Computed values

Task: estimate the PBEsol result for Sn$_6$S$_5$Se (C2/m) (constrained to the Pb$_6$S$_5$Se lattice).
Answer: lowest optical phonon at the zone centre (negative if imaginary) -79.97 cm⁻¹

Q: What does r²SCAN give for Fe$_6$AlSi (P4/mmm)?
A: The log moment slope with log volume is 0.84 and the hydrostatic bulk modulus is 165 GPa.

Task: estimate the r²SCAN result for Ni$_5$Cu$_3$Zn$_3$ (P1).
Answer: unscreened plasma energy of free electrons 4.54 eV, least unscreened plasma energy over polarisations 4.08 eV, lowest plasmon 11.20 eV, plasmonic quality −ε1/ε2 at 633 nm 0.40, sunlight absorbed by an opaque piece 35 % and daylight through a 10 nm film 26 %

Q: What does r2SCAN + spin-orbit coupling give for InCrSe$_3$ (P2$_1$/m)?
A: The magnetic anisotropy constant is 0.037 MJ/m³ and the magnetic anisotropy energy is 0.026 meV per magnetic atom.